Compound; Space group; Method; Remark; Result
Sn2O9P2; C2/m; r2SCAN meta-GGA; -; "unit-cell volume 643.2 Å³; number of atoms in the cell 52"
NiGe; C2/m; PET-OMat-S (machine-learned potential); -; unit-cell volume (Z = 4) 110.2 Å³
Co3Y2Ge5; Ibam; r2SCAN meta-GGA; -; "unit-cell volume 644.0 Å³; number of atoms in the cell 40; volume per atom 16.10 Å³"
TaNb5S6; P-31m; r²SCAN+SOC; -; unit-cell volume (12 atoms) 186.5 Å³
zirconium titanate (ZrTiO4); P21212; r2SCAN meta-GGA; -; unit-cell volume (12 atoms) 136.8 Å³
chalcopyrite silver gallium selenide; -; r²SCAN+rVV10; -; "unit-cell volume 391.5 Å³; number of atoms in the cell 16"
TiNbNi2; Imma; PET-OMat-S (machine-learned potential); -; "unit-cell volume 225.8 Å³; number of formula units Z 4"
Be2TeS; I-42d; r²SCAN+rVV10; -; "unit-cell volume 289.8 Å³; number of formula units Z 4"
HgNaBr2; R-3m; r2SCAN meta-GGA; -; "unit-cell volume (hexagonal axes, Z = 3) 342.5 Å³; volume per atom 28.54 Å³"
MnPd4Au; C2/m; r2SCAN meta-GGA; -; "unit-cell volume 184.0 Å³; number of atoms in the cell 12"
PbGe2Si2; Imm2; r²SCAN-L; -; unit-cell volume (20 atoms) 498.2 Å³
MoSn15Ti8O48; Cmm2; HSE06 hybrid DFT; -; "unit-cell volume 1644 Å³; number of formula units Z 2; volume per atom 11.42 Å³"
NiRuFe2; P4/mmm; DFT (PBE); not the ground state; "unit-cell volume 97.78 Å³; number of atoms in the cell 8; volume per atom 12.22 Å³"
Sn2Pb3Se4Te; R3m; DFT (PBEsol); -; unit-cell volume (hexagonal axes, Z = 3) 854.8 Å³
Hf7Mo(P2O7)8; P1; r2SCAN meta-GGA; -; "unit-cell volume (80 atoms) 1165 Å³; volume per atom 14.56 Å³"
GaIn2As2P5; R3m; GFN1-xTB (tight binding); -; "unit-cell volume (hexagonal axes) 675.8 Å³; number of atoms in the cell 30; volume per atom 22.53 Å³"